Compound; Theory; Remark; Induced surface stress [N/m]
Si(111) with mixed H/I/OH termination (1/3 ML each) under −2% strain; VASP (PBE); counted from the hydrogen-terminated face; -0.0317